| crystal | space group | theory | result |
|---|---|---|---|
| NiSn | P6<sub>3</sub>/mmc | HSE06 | volume of the unit cell 67.53 Å³; number of atoms in the cell 4; volume per atom 16.88 Å³ |
| HfTaNbC<sub>3</sub> | P4mm | PBEsol | volume of the unit cell (Z = 2) 136.3 Å³ |